Calculated properties

* YZnAsS (P3m1): HSE06 calculated band gap 1.67 eV
* NaCaCdSb (F-43m), on the lattice of NaCaCdBi: HSE06 calculated band gap 0.25 eV
* CoMg2Tl3F9 (P-3m1, No. 164): HSE06 calculated band gap 5.01 eV
* MoCa3O6 (R-3, No. 148): HSE12s calculated band gap 4.37 eV
* CaEu2Al2Ge4 (C2/m): r2SCAN calculated band gap 0.00 eV
* GeSi4Se6 (F-43m, No. 216): DD-r²SCANH with spin-orbit coupling calculated band gap 2.66 eV
* MnHgNa2I6 (R3, No. 146): HSE06 calculated band gap 2.61 eV
* chalcopyrite copper aluminum diselenide: r2SCAN calculated band gap 1.50 eV [expt.: band gap 2.67 eV (chalcopyrite, 298 K)]
* SrCa3S4 (P4/mmm): r²SCANh calculated band gap 3.44 eV
* ordered CaS0.75Se0.25 (Pm-3m, No. 221): HISS+SOC calculated band gap 3.69 eV
* Hf3Te2O12 (Ia-3d, No. 230): r2SCAN calculated band gap 3.34 eV
* AlVO3 (R3c): HSE06 calculated band gap 2.97 eV
* Zn2CuCa2As3 (P6_3/mmc, No. 194): HSE06 calculated band gap 0.83 eV
* VAlSr2O6 (Fm-3m, No. 225): HSE06 calculated band gap 2.58 eV
* La4O4TeSe (P-3m1, No. 164): evGW0 calculated band gap 2.89 eV
* NbMoCr4 (F-43m): r2SCAN calculated band gap 0.00 eV
* CaGeF6 (Fm-3m, No. 225): HSE06 calculated band gap 8.79 eV
* ordered Mg0.4Cd0.2Zn0.4Se (I-4m2, No. 119), in the Mg2CdZn2S5 lattice: HSE06 calculated band gap 3.22 eV
* Rb2PdS2 (Immm), +1% uniaxial strain along [100]: PBE0+SOC calculated band gap 2.95 eV
* NbRu6Al5 (Immm): r2SCAN calculated band gap 0.00 eV
* BiCeNSe2 (P4/nmm, No. 129): HSE06 calculated band gap 0.99 eV
* LaCu2SnGe (I4mm): r2SCAN calculated band gap 0.00 eV
* Li12Mg3Si4 (I-43d): HSE06 calculated band gap 0.00 eV
* Na2U2HfS6 (C2/m): HSE06 calculated band gap 0.45 eV
* Hf3CN2 (P-62m): HISS calculated band gap 0.00 eV
* Rb2Ti4O9 (rubidium tetratitanate) (C2/m, No. 12): HSE06 calculated band gap 4.79 eV
* Zr2HgBr4 (C2/m, No. 12): HSE06 calculated band gap 1.00 eV
* BiLi2Na (Immm, No. 71): DD-RSH-CAM calculated band gap 0.79 eV
* LaBiS (I4/mmm): r²SCAN+rVV10 calculated band gap 0.00 eV
* Ga2Zn3Ge3As8 (P-4, No. 81): r²SCAN+rVV10 calculated band gap 0.49 eV
* Al4CdP4Te (R3m, No. 160): PBE0-1/3 calculated band gap 2.00 eV
* fluorite urania: B3LYP calculated band gap 2.65 eV [expt.: band gap 2.1 eV]